DFT results

monoclinic Sn4LaSr (P2/m, No. 10)
functional: HSE
remark: doubtful: it includes the strain energy of another functional's geometry
formation energy per atom: -0.52 eV/atom

InBi (P-6m2)
functional: GGA-PBEsol
formation energy per atom: 0.04 eV/atom

orthorhombic InB3Sb2As2 (Amm2, No. 38)
functional: OFR2
formation energy per atom: 0.34 eV/atom

tetragonal Cs2SbOF5 (I4mm, No. 107)
functional: SevenNet-l3i5 (machine-learned potential)
formation energy per atom: -2.50 eV/atom

monoclinic Sn4Al2Y3 (C2/m, No. 12)
functional: r²SCAN
formation energy per atom: -0.57 eV/atom

Ca2N2Cl (C2/c)
functional: HSE
formation energy per atom: -1.17 eV/atom

orthorhombic AlSc2Y2N5 (Immm, No. 71)
functional: GGA-PBEsol
formation energy per atom: -1.64 eV/atom

rhombohedral Rh2BiCaO6 (R3, No. 146)
functional: r²SCAN
formation energy per atom: -1.48 eV/atom

rhombohedral Cs3RbPb5PoC4O12F4 (R3m, No. 160)
functional: PBE0
formation energy per atom: -1.72 eV/atom

rhombohedral Mg3SbP (R-3, No. 148)
functional: r2SCAN+rVV10
formation energy per atom: -0.58 eV/atom

Cs2RbOsO4 (C2)
functional: r²SCAN
formation energy per atom: -1.49 eV/atom

monoclinic NiEr3Si3 (C2/m, No. 12)
functional: r²SCAN
formation energy per atom: -0.89 eV/atom

orthorhombic Zn4Mg6AuCu (Imm2, No. 44)
functional: r²SCAN
formation energy per atom: -0.14 eV/atom

W3Cu2 (I4/mmm)
functional: r²SCAN
formation energy per atom: 0.35 eV/atom

Sc12In3Al (P4/mmm)
functional: r²SCAN
formation energy per atom: -0.34 eV/atom

triclinic ZnCm2Po2O6(SO4)2 (P-1, No. 2)
functional: r²SCAN
formation energy per atom: -1.98 eV/atom